We ran r2SCAN+D3(BJ) on Hf₂S₄Te₂Zr (space group P3m1, #156) and found that its lowest q = 0 optical phonon frequency ν_opt (minus sign if imaginary) is 18.05 cm⁻¹. We ran r2SCAN on Al₃CoY₁₀ (space group P6₃/mmc, #194) and found that its ΔEf is -0.24 eV atom⁻¹. We ran r2SCAN+rVV10 on CaLa₂MgN (space group P4/mmm, #123) and found that its density of electronic states at εF is 0.84 per eV per atom. When a neutral Sn vacancy (site 2 of 2) in MgO₈Sn₃Zn (space group Cm, #8) (26-atom supercell, referenced to the pure elements) is calculated with PBEsol, the formation enthalpy is 10.84 eV. We ran HSE06 on Mg2VO4 (space group I41/amd) and found that its maximum magnitude of the atomic-sphere moment μ(V) is 0.76 μB. We ran r2SCAN on CuZr₄ (space group I4/m, #87) and found that its L* (CIELAB colour) is 79, its color coordinate a* is 2, its color parameter b* is -1 and its CIELAB chroma is 2. We ran r2SCAN on Ag₂Zn (space group C2/c, #15) and found that its resistivity × MFP, worst axis is 11.0 ×10⁻¹⁶ Ω m². We ran r2SCAN+rVV10 on Ta₇W (space group R-3m, #166) and found that its net magnetization is 0.00 μ_B/atom. We ran r2SCAN on F₆LiPbTl (space group P312, #149) and found that its average electron effective mass is 0.98 mₑ. When Bi₂BrHoO₄ (space group P4/mmm, #123) (T = 600 K) is calculated with r2SCAN, the cubic anharmonic force as a percentage of the harmonic force at classical thermal displacements is 21, the four-phonon percentage of the total scattering rate of heat-carrying phonons is 16 and the Wigner coherence term as a percentage of total κL is 10. We ran r2SCAN on Cd₂Se₈Si₃ (space group P-4, #81) and found that its net magnetization is 0.00 μ_B/atom. When ordered Ga₀.₇₅Al₀.₂₅N (space group Cm, #8) is calculated with derived from a search for surface states (r2SCAN) (remark: may differ on a face or cut of like energy), the semi-local surface gap normalised to the bulk value, Eg,surf/Eg,bulk is 80 %.